Simulation summary

According to PET-OMat-S (machine-learned potential), MgPt2SrTi [I-4m2, #119] has a softest optical mode frequency at q = 0 (negative if unstable) of 94.35 1/cm.
At the PBEsol level, BaO3 [Aea2, #41] (pressurized to 10 GPa) shows a softest optical mode frequency at q = 0 (negative if unstable) of -59.48 1/cm, an average electronic part of the relative permittivity of 3.527 and a direction-averaged n(0) of 1.878.
According to Stillinger-Weber (force field), Cd2Hg2Se5Zn [R3m, #160] has a softest optical mode frequency at q = 0 (negative if unstable) of 29.43 1/cm.
According to PET-MAD-S 1.6+D3(BJ) (machine-learned potential), La2S2HF [P-6m2] has a softest optical mode frequency at q = 0 (negative if unstable) of 83.33 1/cm.
According to PBEsol, Ir4N [Pm-3m, #221] has a softest optical mode frequency at q = 0 (negative if unstable) of -339.1 1/cm.
At the PBEsol level, K2FBr [R-3m] shows a softest optical mode frequency at q = 0 (negative if unstable) of 97.30 1/cm.
According to MACE-MPA-0 (machine-learned potential), NbW8 [I4/mmm, #139] has a softest optical mode frequency at q = 0 (negative if unstable) of 120.1 1/cm.
According to HSE06+D3, Zr3SeS5 [R3] (+1% biaxial strain in the (0001) plane) has a softest optical mode frequency at q = 0 (negative if unstable) of 65.22 1/cm.
According to PBEsol, B2NP [Pmc21, #26] has a softest optical mode frequency at q = 0 (negative if unstable) of 242.4 1/cm.
According to PET-MAD-S 1.6 (machine-learned potential), Zn5STe4 [R3m] has a softest optical mode frequency at q = 0 (negative if unstable) of 32.72 1/cm.
At the PBEsol level, C3TaVW [R3, #146] shows a softest optical mode frequency at q = 0 (negative if unstable) of 192.2 1/cm, a ρ_ab (phonon-limited, 300 K) of 39.08 μΩ-cm, a phonon-limited resistivity along the c axis at 300 K of 50.45 μΩ-cm, an electron-phonon mass enhancement parameter λ of 0.873 and a mean free path of electrons at 300 K of 2.101 nm.
According to MACE-MPA-0 (machine-learned potential), NiRuY2Zn [Imm2, #44] ((001) in-plane biaxial strain of -1%) has a softest optical mode frequency at q = 0 (negative if unstable) of 92.07 1/cm.
According to MACE-MPA-0 (machine-learned potential), Br2Li4NNa [R-3m, #166] has a softest optical mode frequency at q = 0 (negative if unstable) of 67.08 1/cm.
At the PBEsol level, K2GeClBr3 [Immm] (on the lattice of Rb2GeClBr3) shows a softest optical mode frequency at q = 0 (negative if unstable) of -49.59 1/cm.
At the HSE06 level, CdF6Pb [R-3, #148] ((0001) in-plane biaxial strain of +1.5%) (remark: doubtful: it relaxed to a cell whose proportions differ from the given one's by over 8%) shows a softest optical mode frequency at q = 0 (negative if unstable) of 61.36 1/cm.
At the SevenNet-l3i5 (machine-learned potential) level, CNTiV [R3m, #160] (pressurized to 5 GPa) shows a softest optical mode frequency at q = 0 (negative if unstable) of 139.5 1/cm.
According to r2SCAN+D3(BJ), MoS4Ti [R3m, #160] (ε_[1-100] = -1.6%, uniaxial) has a softest optical mode frequency at q = 0 (negative if unstable) of 32.24 1/cm.
At the MACE-MPA-0 (machine-learned potential) level, Nb5Ti2 [R-3m, #166] shows a softest optical mode frequency at q = 0 (negative if unstable) of 89.01 1/cm.
At the PBEsol level, CF3Hf4 [Pm-3m, #221] shows a softest optical mode frequency at q = 0 (negative if unstable) of -239.9 1/cm.
At the rVV10 level, MoSe2Te2V [P3m1, #156] shows a softest optical mode frequency at q = 0 (negative if unstable) of 21.08 1/cm.
At the PET-MAD-S 1.6 (machine-learned potential) level, CdN2Pb [I-42d, #122] shows a softest optical mode frequency at q = 0 (negative if unstable) of 86.06 1/cm.
According to PBEsol, AuMoNbTa [F-43m, #216] has a softest optical mode frequency at q = 0 (negative if unstable) of 117.1 1/cm.
According to SevenNet-0 (machine-learned potential), LiS2Sm [R-3m, #166] (applied [0001]–[11-20] shear of +3.38%) has a softest optical mode frequency at q = 0 (negative if unstable) of 66.68 1/cm.
According to r²SCAN, F6FeTa [Fm-3m, #225] (ε_[001] = -1%, uniaxial) (remark: doubtful: the run may have ended in a false, metastable or unconverged electronic or spin state) has a softest optical mode frequency at q = 0 (negative if unstable) of -905.5 1/cm.